{"compound": "Ir1 Nb2 Ta1", "space_group": "P42/mmc", "method": "r2SCAN", "small-sphere absorption in water over the 400–700 nm range [μm²/μm³]": 9.3, "small-sphere absorption in water over the 700–1350 nm range [μm²/μm³]": 3.0}
{"compound": "Au1 Cs3 Ge4", "space_group": "Pmmn", "system": "electrons as charge carriers", "method": "HSE06 with spin–orbit coupling", "thermoelectric power (TEP) at 600 K with doping of 1e+18 per cubic centimetre [μV/K]": -588, "thermoelectric power (TEP) at 600 K with doping of 1e+19 per cubic centimetre [μV/K]": -391, "thermoelectric power (TEP) at 600 K with doping of 1e+20 per cubic centimetre [μV/K]": -200, "thermoelectric power (TEP) at 600 K with doping of 1e+21 per cubic centimetre [μV/K]": -58}
{"compound": "Ti5Sn3P", "space_group": "P63/mcm", "method": "r2SCAN", "Ti 3d partial density of states at the Fermi level per eV per Ti atom": 0.90, "Sn 5s partial density of states at the Fermi level per eV per Sn atom": 0.005, "Sn 5p partial density of states at the Fermi level per eV per Sn atom": 0.081, "P 3p partial density of states at the Fermi level per eV per P atom": 0.12}
{"compound": "Al1 O4 Ta1", "space_group": "Cmmm", "method": "r2SCAN", "bulk modulus B0 [GPa]": 238}